DFT results

| compound | symmetry | case | functional | remark | result |
|---|---|---|---|---|---|
| TaZnO3F | P-1 | vacant F site | hybrid DFT (HSE06) | further charges may be stable | (1−/1+) thermodynamic transition level above the valence band edge 4.69 eV; (1−/1+) thermodynamic transition level below the conduction band edge 1.29 eV |
| SbAsSe3 | Pnma | N incorporated on the Se sublattice, Wyck. 4c, x/a = 0.3, y/b = 0.25, z/c = 0.71 | hybrid DFT (HSE06) | further charges may be stable | (1−/1+) thermodynamic transition level above the valence band edge 0.13 eV; (1−/1+) thermodynamic transition level below the conduction band edge 0.81 eV |
| Nb2O14S3 | Pna21 | H interstitial defect | hybrid DFT (HSE06) | - | (0/1+) thermodynamic transition level above the valence band edge 3.70 eV; (0/1+) thermodynamic transition level below the conduction band edge 1.05 eV; (1−/0) thermodynamic transition level above the valence band edge 3.90 eV; (1−/0) thermodynamic transition level below the conduction band edge 0.85 eV |
| wurtzite beryllium oxide | P63mc | F incorporated on the O sublattice | r²SCAN with HSE06 band edges | further charges may be stable | (1−/1+) thermodynamic transition level above the valence band edge 7.97 eV; (1−/1+) thermodynamic transition level below the conduction band edge 1.61 eV |
| InPS4 | I-4 | Mg on In's site | r²SCAN with HSE06 band edges | - | (1−/0) thermodynamic transition level above the valence band edge 0.73 eV; (1−/0) thermodynamic transition level below the conduction band edge 2.77 eV |
| Ca4SiN4 | P21/c | Sm incorporated on the Ca sublattice, Wyckoff 4e, x = 0.05, y = 0.08, z = 0.38 | hybrid DFT (HSE06) | 4f levels left out | (0/1+) thermodynamic transition level above the valence band edge 2.43 eV; (0/1+) thermodynamic transition level below the conduction band edge 0.03 eV |
| xenotime terbium phosphate | - | Ca incorporated on the Tb sublattice | r²SCAN with HSE06 band edges | further charges may be stable; 4f levels left out | (1−/0) thermodynamic transition level above the valence band edge 1.21 eV; (1−/0) thermodynamic transition level below the conduction band edge 6.67 eV |
| InSiTe3 | C2/m | I incorporated on the Te sublattice, Wyckoff site 4i, x = 0.25, y = 0, z = 0.26 | DD-RSH-CAM | further charges may be stable | (0/1+) thermodynamic transition level above the valence band edge 1.19 eV; (0/1+) thermodynamic transition level below the conduction band edge 0.03 eV |
| Ba2MgB6O12 | R-3 | Mg vacancy | hybrid DFT (HSE06) | - | (1+/2+) thermodynamic transition level above the valence band edge 0.67 eV; (1+/2+) thermodynamic transition level below the conduction band edge 6.52 eV |
| ordered Mg0.25Cd0.25Zn0.5Se | I-42m | Li incorporated on the Zn sublattice | r²SCAN+rVV10 with HSE06 band edges | further charges may be stable | (1−/0) thermodynamic transition level above the valence band edge 0.36 eV; (1−/0) thermodynamic transition level below the conduction band edge 2.07 eV |
| NaHf2As3O12 | R-3c | N incorporated on the O sublattice, 36f site at (0.01, 0.19, 0.19) | hybrid DFT (HSE06) | - | (0/1+) thermodynamic transition level above the valence band edge 1.58 eV; (0/1+) thermodynamic transition level below the conduction band edge 4.61 eV; (1−/0) thermodynamic transition level above the valence band edge 2.67 eV; (1−/0) thermodynamic transition level below the conduction band edge 3.52 eV |
| Lu3B5O12 | Pmna | vacant B site, Wyckoff site 8i, x = 0.2, y = 0.47, z = 0.85 | r²SCAN with HSE06 band edges | further charges may be stable | (3−/2−) thermodynamic transition level above the valence band edge 2.68 eV; (3−/2−) thermodynamic transition level below the conduction band edge 4.49 eV |
| ordered Hg0.5Zn0.5S | Cm | vacant Hg site, crystallographic site 2a located at 0, 0, 0 | r²SCAN with HSE06 band edges | further charges may be stable | (2+/4+) thermodynamic transition level above the valence band edge 0.03 eV; (2+/4+) thermodynamic transition level below the conduction band edge 1.49 eV; (0/2+) thermodynamic transition level above the valence band edge 0.44 eV; (0/2+) thermodynamic transition level below the conduction band edge 1.08 eV; (2−/0) thermodynamic transition level above the valence band edge 0.60 eV; (2−/0) thermodynamic transition level below the conduction band edge 0.92 eV |
| alpha-arsenic triselenide | - | As antisite on the Se site, Wyckoff 4e, x = 0.13, y = 0.62, z = 0.6 | r²SCAN+rVV10 with HSE06 band edges | further charges may be stable | (0/1+) thermodynamic transition level above the valence band edge 0.75 eV; (0/1+) thermodynamic transition level below the conduction band edge 1.25 eV; (1−/0) thermodynamic transition level above the valence band edge 0.96 eV; (1−/0) thermodynamic transition level below the conduction band edge 1.04 eV |
| TaSr2N3 | C2/c | Ti incorporated on the Ta sublattice | r²SCAN with HSE06 band edges | - | (2+/3+) thermodynamic transition level above the valence band edge 0.36 eV; (2+/3+) thermodynamic transition level below the conduction band edge 3.15 eV; (1−/0) thermodynamic transition level above the valence band edge 0.75 eV; (1−/0) thermodynamic transition level below the conduction band edge 2.76 eV |
| ZnCu2GeSe2S2 | Pmn21 | Al incorporated on the Zn sublattice | hybrid DFT (HSE06) | further charges may be stable | (0/1+) thermodynamic transition level above the valence band edge 1.44 eV; (0/1+) thermodynamic transition level below the conduction band edge 0.02 eV |
| alpha-Mg2V2O7 | P21/c | interstitial V | r²SCAN with HSE06 band edges | - | (3+/4+) thermodynamic transition level above the valence band edge 1.19 eV; (3+/4+) thermodynamic transition level below the conduction band edge 3.59 eV; (1+/2+) thermodynamic transition level above the valence band edge 2.76 eV; (1+/2+) thermodynamic transition level below the conduction band edge 2.02 eV |
| ordered InAs0.25P0.75 | Amm2 | C incorporated on the P sublattice, crystallographic site 4d, (x, y, z) = (0, 0.25, 0.62) | hybrid DFT (HSE06) | - | (1−/0) thermodynamic transition level above the valence band edge 0.02 eV; (1−/0) thermodynamic transition level below the conduction band edge 1.08 eV |
| Cu2BeSiTe4 | I-42m | Al on Si's site | hybrid DFT (HSE06) | - | (1−/0) thermodynamic transition level above the valence band edge 0.04 eV; (1−/0) thermodynamic transition level below the conduction band edge 0.78 eV |
| Ga4SbAs3 | P-43m | As vacancy | DD-RSH-CAM | further charges may be stable | (1−/1+) thermodynamic transition level above the valence band edge 0.37 eV; (1−/1+) thermodynamic transition level below the conduction band edge 0.53 eV |
| strontium selenite | P21/m | Li incorporated on the Sr sublattice | DD-RSH-CAM | further charges may be stable | (1−/0) thermodynamic transition level above the valence band edge 1.67 eV; (1−/0) thermodynamic transition level below the conduction band edge 5.12 eV |
| W2CuBiO8 | P-1 | Mg incorporated on the Cu sublattice | hybrid DFT (HSE06) | further charges may be stable | (0/1+) thermodynamic transition level above the valence band edge 1.75 eV; (0/1+) thermodynamic transition level below the conduction band edge 0.60 eV |
| Ca6K2Si4O15 | P2/c | vacant K site | DD-RSH-CAM | further charges may be stable | (1−/0) thermodynamic transition level above the valence band edge 2.34 eV; (1−/0) thermodynamic transition level below the conduction band edge 6.42 eV |
| BeGeN2 | Pna21 | vacant Ge site | hybrid DFT (HSE06) | further charges may be stable | (3−/2−) thermodynamic transition level above the valence band edge 2.85 eV; (3−/2−) thermodynamic transition level below the conduction band edge 2.18 eV; (4−/3−) thermodynamic transition level above the valence band edge 3.48 eV; (4−/3−) thermodynamic transition level below the conduction band edge 1.54 eV |
| Sn5BF13 | P21/c | H interstitial defect | DD-RSH-CAM | - | (1−/1+) thermodynamic transition level above the valence band edge 3.83 eV; (1−/1+) thermodynamic transition level below the conduction band edge 2.65 eV |
| hexagonal diamond silicon | - | vacancy | hybrid DFT (HSE06) | In silicon so small a cell misses the pairing of the vacancy's bonds, so +1 comes out stable, which it isn't, and in r2SCAN the levels were 0.4 eV off | (0/1+) thermodynamic transition level above the valence band edge 0.00 eV; (0/1+) thermodynamic transition level below the conduction band edge 0.97 eV; (1−/0) thermodynamic transition level above the valence band edge 0.45 eV; (1−/0) thermodynamic transition level below the conduction band edge 0.52 eV; (2−/1−) thermodynamic transition level above the valence band edge 0.72 eV; (2−/1−) thermodynamic transition level below the conduction band edge 0.25 eV |
| KBOF2 | P21/c | Pr incorporated on the K sublattice, Wyckoff 4e, x = 0.35, y = 0.72, z = 0.85 | hybrid DFT (HSE06) | further charges may be stable; 4f levels left out | (1+/2+) thermodynamic transition level above the valence band edge 5.34 eV; (1+/2+) thermodynamic transition level below the conduction band edge 2.77 eV; (0/1+) thermodynamic transition level above the valence band edge 7.03 eV; (0/1+) thermodynamic transition level below the conduction band edge 1.08 eV |
| SrB2S4 | P21/c | S antisite on the B site, Wyckoff 4e, x = 0.27, y = 0.73, z = 0.82 | r²SCAN with HSE06 band edges | further charges may be stable | (3−/1−) thermodynamic transition level above the valence band edge 2.18 eV; (3−/1−) thermodynamic transition level below the conduction band edge 1.65 eV |
| calcium thiogallate | Fddd | vacant Ga site, 32h position, fractional coordinates 0.09, 0.3, 0.25 | hybrid DFT (HSE06) | - | (1+/3+) thermodynamic transition level above the valence band edge 0.73 eV; (1+/3+) thermodynamic transition level below the conduction band edge 3.22 eV; (1−/1+) thermodynamic transition level above the valence band edge 1.74 eV; (1−/1+) thermodynamic transition level below the conduction band edge 2.21 eV; (3−/1−) thermodynamic transition level above the valence band edge 2.10 eV; (3−/1−) thermodynamic transition level below the conduction band edge 1.85 eV |
| amorphous WO3 | - | Ta on W's site, mean over sites | DFT (r2SCAN) | the same calculation in HSE06 failed its lab check; a learned potential made the glass | (1−/0) thermodynamic transition level above the valence band edge 0.41 eV; (2−/1−) thermodynamic transition level above the valence band edge 2.70 eV; (3−/2−) thermodynamic transition level above the valence band edge 2.95 eV |
| aluminum arsenide | - | vacant As site neighboring C incorporated on the As sublattice | hybrid DFT (HSE06) | - | (0/2+) thermodynamic transition level above the valence band edge 0.62 eV; (0/2+) thermodynamic transition level below the conduction band edge 1.47 eV; (2−/0) thermodynamic transition level above the valence band edge 1.70 eV; (2−/0) thermodynamic transition level below the conduction band edge 0.39 eV |
| baddeleyite-type hafnium oxide | - | F interstitial defect neighboring C incorporated on the O sublattice | hybrid DFT (HSE06) | C_O–F_i(+4) can rearrange into a lower defect; C_O–F_i(+3) can rearrange into a lower defect; C_O–F_i can rearrange into a lower defect | (3+/4+) thermodynamic transition level above the valence band edge 1.84 eV; (3+/4+) thermodynamic transition level below the conduction band edge 3.85 eV |